formula	symmetry	theory	result
LaIrO5	P-1	r2SCAN	unit cell volume 206.4 Å³; number of formula units Z 2; volume per atom 14.74 Å³
Ti3WN6	Ia-3	r2SCAN	unit cell volume (80 atoms) 850.4 Å³
Sn3WO8	P2	PBE	unit cell volume 158.5 Å³; number of atoms in the cell 12
Y2ScGaO6	R-3	SevenNet-l3i5+D3(BJ) (machine-learned potential)	unit cell volume (hexagonal axes, 30 atoms) 360.2 Å³
LaPt2P	Cmmm	PBEsol	unit cell volume (16 atoms) 304.9 Å³
In4N2PAs	Pmm2	PET-MAD-S 1.6 (machine-learned potential)	unit cell volume (8 atoms) 165.8 Å³
Na2CuTaO4	P2/c	r2SCAN	unit cell volume (Z = 2) 202.2 Å³
Fe3CoPtNi	P4mm	AM05	unit cell volume 70.39 Å³; number of formula units Z 1
Ge3C	P6_3mc	LDA	unit cell volume 132.8 Å³; number of atoms in the cell 8
In2PSb	P3m1	r2SCAN	unit cell volume 121.2 Å³; number of formula units Z 1; volume per atom 30.29 Å³
GaScN2	P3m1	PBEsol	unit cell volume (8 atoms) 102.0 Å³
Sc2Si5Sb3	P3m1	r2SCAN+rVV10	unit cell volume (20 atoms) 473.6 Å³
PbTe3	P4/mmm	MS-PBEl	unit cell volume (Z = 1) 132.2 Å³
MoNi7	P-6m2	EAM (force field)	unit cell volume (Z = 1) 92.06 Å³; volume per atom 11.51 Å³
Ge5O3(BO3)2Te4	C2	PBE	unit cell volume 1462 Å³; number of atoms in the cell 40
InGa2Al	R-3m	r2SCAN	unit cell volume (hexagonal axes, 12 atoms) 235.9 Å³
LiHg2O2	C2/m	r2SCAN	unit cell volume (20 atoms) 344.6 Å³; volume per atom 17.23 Å³
Pr2NiO4	I4/mmm	r2SCAN	unit cell volume 183.3 Å³; number of formula units Z 2; volume per atom 13.09 Å³
DyZnAl	P63/mmc	r2SCAN	unit cell volume 122.8 Å³; number of atoms in the cell 6
NaGdTiO4	Pbcm	r2SCAN+U	unit cell volume (Z = 4) 354.8 Å³
Nb3TaCo4Si4	Pmm2	PBEsol	unit cell volume (12 atoms) 159.9 Å³
OsSbAs	Pmn2_1	r2SCAN	unit cell volume (6 atoms) 115.9 Å³; volume per atom 19.32 Å³
Sc3Al2N5	Immm	PET-OMat-S (machine-learned potential)	unit cell volume 207.0 Å³; number of atoms in the cell 20
LaPdZn4Ga2	P4/mmm	r2SCAN	unit cell volume (Z = 1) 148.8 Å³; volume per atom 18.60 Å³
Dy2Rh12As7	P-3	r2SCAN	unit cell volume (Z = 1) 329.5 Å³
YCsO2	P63/mmc	HSE06	unit cell volume (8 atoms) 164.3 Å³
BaAu2SnS4	I222	PBEsol	unit cell volume (16 atoms) 406.6 Å³
Li8Al	I4/mmm	PBEsol	unit cell volume (Z = 2) 330.9 Å³; volume per atom 18.38 Å³
Li2CdSiS2Se2	Cc	PBEsol	unit cell volume 696.1 Å³; number of formula units Z 4
TiIrZnAl	F-43m	PBEsol	unit cell volume (Z = 4) 226.1 Å³; volume per atom 14.13 Å³
NiO	I4/m	r2SCAN+rVV10	unit cell volume 164.5 Å³; number of formula units Z 8
FeCo2Pt3	P4/mmm	PBEsol	unit cell volume (Z = 1) 78.47 Å³; volume per atom 13.08 Å³